## I41/amd Sn(100) on Fd-3m MgAl2O4(110)
r²SCAN+rVV10 results
minimum atom–atom distance between film and substrate: 2.18 Å
interface dipole potential: -0.03 eV

## Ti2AlC(0001) [P6_3/mmc]/Mg3P2O8(011) [P2_1/c] stack
r²SCAN+rVV10 results
minimum atom–atom distance between film and substrate: 2.12 Å
interface dipole potential: 0.665 eV

## Fm-3m TaC(100) on R-3m RbDyS2(11-20)
r²SCAN+rVV10 results
minimum atom–atom distance between film and substrate: 2.67 Å
interface dipole potential: 0.75 eV

## 4H SiC(0001)A on P-3m1 CaMg2N2(0001)
r²SCAN+rVV10 results
minimum atom–atom distance between film and substrate: 1.83 Å

## NdSb(100) [Fm-3m]/Ba2ZrO4(001) [I4/mmm] stack
r²SCAN+rVV10 results
minimum atom–atom distance between film and substrate: 2.17 Å
interface dipole potential: 2.75 eV

## Im-3m Cr(100) on Fm-3m GeTe(100)
r²SCAN+rVV10 results
minimum atom–atom distance between film and substrate: 2.65 Å
interface dipole potential: -0.43 eV

## ScSb(100) [Fm-3m]/CaO(100) [Fm-3m] stack
r²SCAN+rVV10 results
minimum atom–atom distance between film and substrate: 1.98 Å
interface dipole potential: 2.39 eV

## Ag(100) [Fm-3m]/HfSiO4(110) [I4_1/amd] stack
r²SCAN+rVV10 results
minimum atom–atom distance between film and substrate: 2.38 Å
interface dipole potential: 0.0442 eV

## SrHg(110) [Pm-3m]/GaN(11-20) [P6_3mc] stack
r²SCAN+rVV10 results
minimum atom–atom distance between film and substrate: 2.51 Å
interface dipole potential: -1.47 eV

## YSi2(11-20) [P6/mmm]/HgF2(111) [Fm-3m] stack
r²SCAN+rVV10 results
minimum atom–atom distance between film and substrate: 1.71 Å
interface dipole potential: -2.52 eV

## P41212 SiO2(001) on P63mc AlN(10-10)
r²SCAN+rVV10 results
minimum atom–atom distance between film and substrate: 1.78 Å

## Al(111) [Fm-3m]/Bi4O7(100) [P-1] stack, lattice match 2
r²SCAN+rVV10 results
minimum atom–atom distance between film and substrate: 1.71 Å
interface dipole potential: -1.59 eV

## Er(0001) [P6_3/mmc]/CdTe(110) [F-43m] stack
r²SCAN+rVV10 results
minimum atom–atom distance between film and substrate: 2.92 Å
interface dipole potential: -0.801 eV

## Co2AlSi2(11-20) [P-3m1]/MoS2(0001) [P6_3/mmc] stack
r²SCAN+rVV10 results
minimum atom–atom distance between film and substrate: 2.17 Å
interface dipole potential: 0.18 eV

## MgAu(110) [Pm-3m]/Y2GeO5(20-1) [C2/c] stack
r²SCAN+rVV10 results
minimum atom–atom distance between film and substrate: 2.00 Å
interface dipole potential: 0.97 eV

## Fe(110) [Im-3m]/AlAs(110) [F-43m] stack
r²SCAN+rVV10 results
minimum atom–atom distance between film and substrate: 2.43 Å
interface dipole potential: 0.602 eV